formula & space group & functional & density of states within about 0.2 eV of the Fermi level [states/eV per atom] \\
\hline
Ta$_2$Zn$_3$Al$_3$ & Pmmm & MS-B86bl & 0.326 \\